A neutral Li interstitial in rhombohedral FeF3 in R-3c (under +1.5% of biaxial strain in the (0001) plane, 32-atom cell) was studied in r²SCAN, where its theoretical maximum bandgap in the neighbourhood of the Fermi energy equals 2.930 eV and its theoretical energy of the lowest unoccupied state relative to the highest occupied state equals 0.000 eV.

ZnSe in No. 119 (with +1.2% equibiaxial strain applied parallel to (001)) was studied in HSE06@PBE, where its theoretical maximum bandgap in the neighbourhood of the Fermi energy equals 2.251 eV and its theoretical energy of the lowest unoccupied state relative to the highest occupied state equals 2.251 eV. In the lab, unstrained ZnSe (F-43m) shows a band gap of 2.6 eV (300 K).

Within HSE06@PBE, a neutral Cl vacancy in KCl in Immm (under -1% of biaxial strain in the (110) plane, 32-atom cell) is found to have a theoretical maximum bandgap in the neighbourhood of the Fermi energy of 4.970 eV, a theoretical energy of the lowest unoccupied state relative to the highest occupied state of 0.666 eV, a total spin magnetic moment of the cell of 1 μB and a largest atomic spin magnetic moment of 0.007 μB. In the lab, undoped KCl (phase not stated) shows a band gap of 8.5 eV (77 K).

Within PBE+D3(BJ), a Cd_Al center (site 2 of 4) in Al₄Se₃S in No. 156 (site fraction 1/16) (remark: doubtful: the moment doesn't fit the electron count, so bands are partly filled on this k-mesh) is found to have a theoretical maximum bandgap in the neighbourhood of the Fermi energy of 0.760 eV and a theoretical energy of the lowest unoccupied state relative to the highest occupied state of 0.000 eV.

Within r²SCAN+rVV10, Mg₂Zn₃O₅ in No. 160 is found to have a theoretical maximum bandgap in the neighbourhood of the Fermi energy of 1.692 eV and a theoretical energy of the lowest unoccupied state relative to the highest occupied state of 1.692 eV. As measured, Zn0.6Mg0.4O (alloy, wurtzite, P63mc) has an optical gap of 4.35 eV (film, 298 K, approximate, excitonic absorption edge, barrier layers, optical transmittance).

Within vdW-DF, Pb substituting for Sc in ScIn3N4 in Pm (1 in 4) is found to have a theoretical maximum bandgap in the neighbourhood of the Fermi energy of 0.567 eV and a theoretical energy of the lowest unoccupied state relative to the highest occupied state of 0.000 eV.

Within r²SCAN+D3(BJ), a Si_P center (8-fold site) in Sr₃P₄ in No. 9 (site fraction 1/16) is found to have a theoretical maximum bandgap in the neighbourhood of the Fermi energy of 0.366 eV and a theoretical energy of the lowest unoccupied state relative to the highest occupied state of 0.366 eV.

Within HSE06@PBE, Cs₂PtC₂ in No. 164 is found to have a theoretical maximum bandgap in the neighbourhood of the Fermi energy of 2.111 eV and a theoretical energy of the lowest unoccupied state relative to the highest occupied state of 2.111 eV.

Within HSE06@PBE, a neutral In-on-Al antisite (site 5 of 5) in In2GaAl5N8 in P3m1 (48-atom cell) is found to have a theoretical maximum bandgap in the neighbourhood of the Fermi energy of 2.067 eV and a theoretical energy of the lowest unoccupied state relative to the highest occupied state of 2.067 eV.

Within WC, an Au_Zn center in MgZnGe₂O₆ in No. 146 (site fraction 1/4) (remark: doubtful) is found to have a theoretical maximum bandgap in the neighbourhood of the Fermi energy of 0.903 eV.

Within HSE06, CdZnSeTe in No. 156 is found to have a theoretical maximum bandgap in the neighbourhood of the Fermi energy of 1.593 eV and a theoretical energy of the lowest unoccupied state relative to the highest occupied state of 1.593 eV.

H substituting for F in Cs3AlF6 in Fm-3m (1 in 24) was studied in PBE, where its theoretical maximum bandgap in the neighbourhood of the Fermi energy equals 4.550 eV and its theoretical energy of the lowest unoccupied state relative to the highest occupied state equals 4.550 eV.

Within HSE06, a Sb_Sn center in berndtite (SnS₂) in No. 164 (site fraction 1/9) (remark: doubtful) is found to have a theoretical maximum bandgap in the neighbourhood of the Fermi energy of 0.365 eV and a total spin magnetic moment of the cell of 1 μB. Experiment gives SnS2 (P-3m1) a band gap of 2.2 eV (n-type).

Within PBEsol, MgCdSn₂O₆ in No. 146 is found to have a theoretical maximum bandgap in the neighbourhood of the Fermi energy of 1.454 eV and a theoretical energy of the lowest unoccupied state relative to the highest occupied state of 1.454 eV.

A Cl_Se center (site 4 of 5) in W₄Se₅Te₃ in No. 8 (site fraction 1/10) was studied in PBE, where its theoretical maximum bandgap in the neighbourhood of the Fermi energy equals 0.540 eV and its theoretical energy of the lowest unoccupied state relative to the highest occupied state equals 0.000 eV.

Within LDA, a S_Br center in a sheet of AuBr (site fraction 1/18) (remark: doubtful: the moment doesn't fit the electron count, so bands are partly filled on this k-mesh) is found to have a theoretical maximum bandgap in the neighbourhood of the Fermi energy of 1.919 eV and a theoretical energy of the lowest unoccupied state relative to the highest occupied state of 0.000 eV.

Within WC, GeSi₅ in No. 156 is found to have a theoretical maximum bandgap in the neighbourhood of the Fermi energy of 0.298 eV and a theoretical energy of the lowest unoccupied state relative to the highest occupied state of 0.298 eV.

zinc-blende TiC in No. 216 was studied in HSEsol, where its theoretical maximum bandgap in the neighbourhood of the Fermi energy equals 1.043 eV and its theoretical energy of the lowest unoccupied state relative to the highest occupied state equals 1.043 eV.

Within HSE06@PBE, Cd₂Ta₂O₇ in No. 227 is found to have a theoretical maximum bandgap in the neighbourhood of the Fermi energy of 3.541 eV and a theoretical energy of the lowest unoccupied state relative to the highest occupied state of 3.541 eV. Experiment gives Cd2Ta2O7 (Fd-3m) a band gap of 3.35 eV.

A S_Cl center (site 2 of 4) in KFeCl₄ in No. 14 (site fraction 1/16) was studied in r²SCAN (remark: doubtful), where its theoretical maximum bandgap in the neighbourhood of the Fermi energy equals 1.058 eV and its theoretical energy of the lowest unoccupied state relative to the highest occupied state equals 1.058 eV.

A neutral V_N center (site 2 of 3) in Sc₆In₂GaN₉ in No. 162 (36-atom simulation cell) was studied in PBEsol, where its theoretical maximum bandgap in the neighbourhood of the Fermi energy equals 0.478 eV and its theoretical energy of the lowest unoccupied state relative to the highest occupied state equals 0.000 eV.

GaAl₃P₄ in No. 9 was studied in LDA, where its theoretical maximum bandgap in the neighbourhood of the Fermi energy equals 1.437 eV and its theoretical energy of the lowest unoccupied state relative to the highest occupied state equals 1.437 eV.

Within PBE0@PBE, a neutral O vacancy (next to 1 Si) in Zr2GeSiO8 in I-4 (24-atom cell) is found to have a theoretical maximum bandgap in the neighbourhood of the Fermi energy of 4.153 eV and a theoretical energy of the lowest unoccupied state relative to the highest occupied state of 4.153 eV.

A Cl_O center in tetragonal BaO₂ (10% Cl substitution) was studied in PBE, where its theoretical maximum bandgap in the neighbourhood of the Fermi energy equals 2.057 eV and its theoretical energy of the lowest unoccupied state relative to the highest occupied state equals 0.000 eV.

A neutral Ga-on-V antisite in Mg2GaVP4 in I-4 (32-atom cell) was studied in r²SCAN+D3(BJ)-ATM, where its theoretical maximum bandgap in the neighbourhood of the Fermi energy equals 0.477 eV and its theoretical energy of the lowest unoccupied state relative to the highest occupied state equals 0.000 eV.

A neutral Zn_Hg center in HgZnS₂ in No. 156 (36-atom simulation cell) was studied in HSE06@PBE, where its theoretical maximum bandgap in the neighbourhood of the Fermi energy equals 1.624 eV and its theoretical energy of the lowest unoccupied state relative to the highest occupied state equals 1.624 eV.

Cd₂Sn₃O₈ in No. 12 was studied in PBE0@PBE, where its theoretical maximum bandgap in the neighbourhood of the Fermi energy equals 3.272 eV and its theoretical energy of the lowest unoccupied state relative to the highest occupied state equals 3.272 eV.